formula & symmetry & method & result \\
\hline
La4Ni3Cu & Pmm2 & DFT-r2SCAN & La 5d PDOS at E$_F$ (states/eV/La atom) 1.08; La 4f PDOS at E$_F$ (states/eV/La atom) 0.10; Ni 3d PDOS at E$_F$ (states/eV/Ni atom) 0.33; Cu 3d PDOS at E$_F$ (states/eV/Cu atom) 0.099 \\
intermetallic MgRuBi & I4/mmm & DFT-r2SCAN & Ru 4d PDOS at E$_F$ (states/eV/Ru atom) 0.91; Bi 6s PDOS at E$_F$ (states/eV/Bi atom) 0.007; Bi 6p PDOS at E$_F$ (states/eV/Bi atom) 0.35 \\